Computed values

## Ta₂Se/ML SnO contact
r2SCAN+rVV10 results
Wad (unrelaxed): 0.263 J m-2
interfacial spacing: 3.56 Å
contact work function: 3.724 eV
change in E_vac after adding the 2D layer: 0.067 eV

## Ba3LaZnWReO12 (R3m)
r2SCAN results
effective mass of electrons: 2.40 m_0

## monoclinic Pt₅Se₂S₂ (Pc, monoclinic)
r2SCAN results
density of states within about 0.4 eV of the Fermi energy: 0.297 states/eV per atom
ΔH_mix relative to Pt₅Se₄ (P21/c) and Pt₅S₄ (P21/c): 5.495 meV/atom

## LaB3O6 (P21/c)
r2SCAN results
n(O 2p) per atom summed over filled states: 4.9
occupied O 2p band center relative to the valence band maximum: -3.17 eV